Computed values

Compound & Symmetry & Theory & Result \\
\hline
platinum scandium selenide (PtSc6Se5) & C2/m, no. 12 & r2SCAN meta-GGA & interband imaginary permittivity ε″ at 3 eV 3.0; interband imaginary permittivity ε″ at 5 eV 9.5 \\
Ca-Ag-In compound Ca3Ag4In4 & Immm, no. 71 & r2SCAN meta-GGA & interband imaginary permittivity ε″ at 3 eV 9.4; interband imaginary permittivity ε″ at 5 eV 3.8 \\
CrNi2Pt & P4/mmm & r2SCAN meta-GGA & interband imaginary permittivity ε″ at 0.5 eV 72; interband imaginary permittivity ε″ at 0.75 eV 41; interband imaginary permittivity ε″ at 1 eV 32; interband imaginary permittivity ε″ at 1.25 eV 31; interband imaginary permittivity ε″ at 1.5 eV 31; interband imaginary permittivity ε″ at 2 eV 43 \\
Ho-Tl compound Ho5Tl3 & P63/mcm, no. 193 & r2SCAN meta-GGA & interband imaginary permittivity ε″ at 3 eV 8.2; interband imaginary permittivity ε″ at 5 eV 10 \\
Ge4Se5Sn & C2/m, no. 12 & r2SCAN meta-GGA & interband imaginary permittivity ε″ at 0.5 eV 8.2; interband imaginary permittivity ε″ at 0.75 eV 14; interband imaginary permittivity ε″ at 1 eV 23; interband imaginary permittivity ε″ at 1.25 eV 33; interband imaginary permittivity ε″ at 1.5 eV 45; interband imaginary permittivity ε″ at 2 eV 59 \\
Mg4Au5Bi & P4/mmm & r2SCAN meta-GGA & interband imaginary permittivity ε″ at 0.5 eV 129; interband imaginary permittivity ε″ at 0.75 eV 95; interband imaginary permittivity ε″ at 1 eV 55; interband imaginary permittivity ε″ at 1.25 eV 38; interband imaginary permittivity ε″ at 1.5 eV 31; interband imaginary permittivity ε″ at 2 eV 16 \\
Ti3CS & Cmcm & r2SCAN meta-GGA & interband imaginary permittivity ε″ at 3 eV 12; interband imaginary permittivity ε″ at 5 eV 9.1 \\
Y-Hf-Pt-Ga compound YHfPt4Ga2 & P-6m2, no. 187 & r2SCAN meta-GGA & interband imaginary permittivity ε″ at 3 eV 12; interband imaginary permittivity ε″ at 5 eV 8.1 \\
HfTi3C2As2 & P3m1 & r2SCAN meta-GGA & interband imaginary permittivity ε″ at 0.5 eV 40; interband imaginary permittivity ε″ at 0.75 eV 18; interband imaginary permittivity ε″ at 1 eV 15; interband imaginary permittivity ε″ at 1.25 eV 17; interband imaginary permittivity ε″ at 1.5 eV 18; interband imaginary permittivity ε″ at 2 eV 16 \\
strontium platinum silicide (SrPtSi3) & I4mm, no. 107 & r2SCAN meta-GGA & interband imaginary permittivity ε″ at 0.5 eV 47; interband imaginary permittivity ε″ at 0.75 eV 48; interband imaginary permittivity ε″ at 1 eV 37; interband imaginary permittivity ε″ at 1.25 eV 33; interband imaginary permittivity ε″ at 1.5 eV 21; interband imaginary permittivity ε″ at 2 eV 11 \\
Ac-Mg-Ga compound Ac2MgGa7 & P-4m2, no. 115 & r2SCAN meta-GGA & interband imaginary permittivity ε″ at 0.5 eV 81; interband imaginary permittivity ε″ at 0.75 eV 52; interband imaginary permittivity ε″ at 1 eV 37; interband imaginary permittivity ε″ at 1.25 eV 35; interband imaginary permittivity ε″ at 1.5 eV 33; interband imaginary permittivity ε″ at 2 eV 28 \\
scandium zirconium antimonide (Sc2ZrSb3) & I4/mmm, no. 139 & r2SCAN+rVV10 & interband imaginary permittivity ε″ at 3 eV 14; interband imaginary permittivity ε″ at 5 eV 8.3 \\